Computed values

We ran r2SCAN+rVV10 on triclinic C$_{15}$H$_{18}$N$_{2}$O$_{4}$ (space group P$\bar{1}$, #2) and found that its mean electron mass is 5.90 electron masses.